Computed values

marcasite-type iron diselenide was studied in MACE-MPA-0 (machine-learned potential), where its cell volume (6 atoms) equals 97.95 Å³. Within HSE06+D3(BJ), triclinic Nb₄Se₅STe₂ (P1) is found to have a unit cell volume of 254.3 Å³ and a number of formula units Z of 1. Within r²SCAN, monoclinic ZrCu₂Tl₂S₄ (C2/m) is found to have a volume of the unit cell of 382.2 Å³ and a number of atoms in the cell of 18. hexagonal NbTa₂N₃ (P-6) was studied in r²SCAN, where its volume of the conventional unit cell equals 68.66 Å³ and its number of formula units Z equals 1. tetragonal Cd₂TeS (P-4m2) was studied in LDA, where its cell volume V equals 111.7 Å³, its number of formula units Z equals 1 and its volume per atom equals 27.93 Å³. trigonal Mo₂W₂S₃Se₅ (P3m1) was studied in GFN1-xTB (tight binding), where its volume of the conventional unit cell equals 221.2 Å³ and its number of formula units Z equals 1. Within PET-MAD-S 1.6 (machine-learned potential), cubic GaAl₃P₄ (P-43m) is found to have a unit cell volume of 163.6 Å³ and a number of formula units Z of 1. Within vdW-DF-cx, tetragonal Na₂K₂SSe (P4mm) is found to have a unit cell volume (6 atoms) of 165.9 Å³.